Calculated properties

- Nb1 Ni5 in F-43m, no. 216, at 6 GPa: PET-OMat-S (machine-learned potential) (remark: without LO-TO splitting) highest-frequency Γ mode without LO–TO splitting 462 1/cm
- Cu3 Ta1 in P-6m2, no. 187: hybrid DFT (HSE06) (remark: without LO-TO splitting) highest-frequency Γ mode without LO–TO splitting 223 1/cm